r²SCAN predicts that RbGeBrF3 (P1) has a dimensionless Fröhlich parameter α (holes) of 13.09, a mean longitudinal optical phonon energy ħω_LO of 24 meV, an electronic dielectric constant used for the polaron calculation of 2.65 and an ε_static (polaron model input) of 6.6.